monoclinic hafnium titanium molybdenum oxide Hf2TiMoO8 (P2) by GGA-PBEsol -> unit cell volume (Z = 1) 154.4 Å³